Simulation summary

crystal  symmetry  theory  remark  result
V6MnNi  Pm-3  r2SCAN meta-GGA  -  total magnetic moment 0.1 μB per formula unit
Li4Mn2(PO4)3  P-1  r2SCAN+U  -  total spin moment per formula unit 0.00 μB
BaLaMn2Se5  P4/mmm  r2SCAN+rVV10  -  net moment 0.00 μB/formula unit
Cs2LiYBi2  Pmc21  r2SCAN+rVV10  -  magnetic moment per formula unit 0.00 μB
NiTi  P31m  OFR2  -  magnetic moment per formula unit 0.34 μB
CsRu2O5F  Imma  r2SCAN meta-GGA  -  magnetic moment 0.05 μB per formula unit
MnAuAg  I4mm  HSE06 hybrid DFT  -  total magnetic moment 4.29 μB per formula unit
Sc3N2Se  P63/mmc  r2SCAN meta-GGA  -  total spin moment 0.00 μB/formula unit
AgCd15Ge15BiAs32  P-4  HSEsol  -  total magnetic moment 0.00 μB per formula unit
CaRhSi  Pnma  r2SCAN meta-GGA  -  net moment 0.00 μB/formula unit
MgGe  Cmcm  r2SCAN meta-GGA  -  magnetic moment 0.00 μB/formula unit
WAl3  I4/mmm  r2SCAN meta-GGA  -  magnetic moment 0.00 μB/formula unit
NiMnS2  P-1  r2SCAN+rVV10  -  total magnetic moment 0.00 μB per formula unit
HfVO4  I-4m2  r2SCAN meta-GGA  another spin order may be lower  magnetic moment per formula unit 1.00 μB
TiWMn2Fe2Si2  I-42d  r2SCAN meta-GGA  -  magnetic moment per formula unit 0.00 μB
Ti33N40  P-1  r2SCAN meta-GGA  -  magnetic moment 0.00 μB/formula unit
Co3PdPt3  R3  revPBE  another spin order may be lower  net magnetic moment 7.17 μB per formula unit
Sc2O2(SO4)  I-42m  r2SCAN meta-GGA  -  total spin moment per formula unit 0.00 μB
Co3FePdNi3  P4mm  r2SCAN meta-GGA  doubtful: the cell isn't fully relaxed; another spin order may be lower  total magnetic moment per formula unit 11.16 μB
dinickel boride  I4/mcm  r2SCAN meta-GGA  -  total magnetic moment 0.00 μB per formula unit
Hf3Co6Al2In  Immm  HSE06 hybrid DFT  another spin order may be lower  total magnetic moment per formula unit 8.64 μB
orthorhombic tin(II) sulfide  Pnma  DFT (PBE)  -  magnetic moment 0.00 μB/formula unit
Ag2InAlTe4  I-4  r2SCAN+rVV10  -  net magnetic moment per formula unit 0.00 μB
FeGaGe  I4mm  r2SCAN meta-GGA  -  net moment 0.00 μB per formula unit
AgNiNb2Se6  R3m  r2SCAN+rVV10  -  total spin moment per formula unit 0.00 μB
LiYPd2As2  P-3m1  r2SCAN meta-GGA  -  total magnetic moment per formula unit 0.00 μB
AgAlSnS4  Imma  r2SCAN+rVV10  -  total spin moment 0.00 μB/formula unit
TcPd5  C2/m  r2SCAN meta-GGA  -  total spin moment 0.00 μB/formula unit
TlAuO  Fmmm  rev-vdW-DF2  -  net magnetic moment 0.00 μB per formula unit
A15 Nb3Au  -  B3LYP  -  magnetic moment 0.94 μB per formula unit
titanium orthosilicate  P6422  DFT (PBE)  -  magnetic moment 0.00 μB/formula unit
Rb4MoO4(O2)  C2  r2SCAN meta-GGA  -  magnetic moment 0.00 μB/formula unit